Calculated properties

HSE06+D3 run on HgCdGeS4 (space group I-4) finished: net spin moment = 0.00 μB/atom